Calculated properties

At the DFT (r2SCAN) level, AuNa₂RbO₂ (space group #58) shows a √⟨u²⟩ per Cartesian component for Rb at 0 K of 0.054 Å, a √⟨u²⟩ per Cartesian component for Na at 0 K of 0.068 Å, a √⟨u²⟩ per Cartesian component for Au at 0 K of 0.037 Å and a √⟨u²⟩ per Cartesian component for O at 0 K of 0.066 Å.
At the hybrid DFT (HSE06) level, chromium ditelluride (space group #58) (remark: not the ground state) shows a largest on-site spin moment of 3.054 μ_B.